Compound  Space group  Method  Remark  Result
Sn3Ge5Si4  P3m1  PBEsol  -  volume of the conventional unit cell 294.0 Å³; number of atoms in the cell 12
Ba2ZnSi2O7  C2/c  r2SCAN0  -  unit cell volume 706.6 Å³; number of atoms in the cell 48
strontium bismuth aluminum oxide SrBi2Al2O7  R32  PBEsol  -  unit cell volume (hexagonal axes) 593.3 Å³; number of atoms in the cell 36
AlSF  P3m1  HSE06+D3  -  cell volume 57.81 Å³; number of formula units Z 1
MnFe3PdPt5 intermetallic  Pmm2  MACE-MPA-0 (machine-learned potential)  not the ground state  unit cell volume 145.6 Å³; number of atoms in the cell 10
Co3SbN  Fd-3m  PBEsol  -  unit cell volume (Z = 16) 957.6 Å³
calcium copper nickel phosphide CaCuNiP2  I-4m2  PET-OMat-S (machine-learned potential)  -  cell volume 148.6 Å³; number of formula units Z 2
niobium ruthenium tungsten telluride NbRuWTe6  P-1  r2SCAN+rVV10  -  cell volume (36 atoms) 942.1 Å³
ruthenium molybdenum nitride RuMoN2  P-3m1  PET-OMat-S (machine-learned potential)  -  cell volume V 39.68 Å³; number of formula units Z 1
Ti4WRu3 intermetallic  P4/mmm  r2SCAN  -  volume of the conventional unit cell 118.3 Å³; number of formula units Z 1; volume per atom 14.79 Å³
gallium aluminum indium nitride Ga4AlInN6  R3  r2SCAN  -  unit cell volume (hexagonal axes) 427.5 Å³; number of formula units Z 3
niobium gallium carbide Nb10Ga6C  P-31m  r2SCAN  -  unit cell volume (17 atoms) 273.7 Å³
Mo12IrRh3 intermetallic  Fm-3  r2SCAN  -  cell volume V (64 atoms) 978.4 Å³; volume per atom 15.29 Å³
CaBr2F8  P4/mcc  r2SCAN  -  volume of the unit cell (22 atoms) 381.5 Å³; volume per atom 17.34 Å³
BaSr2CaPd intermetallic  P4/mmm  AM05  -  cell volume (Z = 1) 212.5 Å³
nickel cobalt oxide NiCo3O4  Pmn21  r2SCAN+U  -  conventional cell volume 189.3 Å³; number of atoms in the cell 16
potassium lithium copper arsenide KLi2Cu2As2  R-3m  r2SCAN  -  conventional cell volume (hexagonal axes, 21 atoms) 396.3 Å³; volume per atom 18.87 Å³
scandium titanium nitride ScTi2N  Cmmm  LDA  -  conventional cell volume (8 atoms) 113.8 Å³; volume per atom 14.22 Å³
NbNi intermetallic  P4/nmm  AM05  -  volume of the unit cell 56.22 Å³; number of formula units Z 2; volume per atom 14.05 Å³
PdAu  P-6m2  PBEsol  -  volume of the unit cell 31.59 Å³; number of atoms in the cell 2
Hf15Ti16CoAl16 intermetallic  P-3m1  r2SCAN  -  volume of the conventional unit cell 859.7 Å³; number of formula units Z 1
titanium nickel hydride TiNiH3  Cmcm  r2SCAN  -  unit cell volume 136.0 Å³; number of formula units Z 4; volume per atom 6.800 Å³
AlIn2BAs4  Amm2  r2SCAN+rVV10  -  volume of the conventional unit cell 364.2 Å³; number of atoms in the cell 16; volume per atom 22.76 Å³
silver oxide AgO2  P42/mnm  PBE  -  unit cell volume 72.24 Å³; number of atoms in the cell 6; volume per atom 12.04 Å³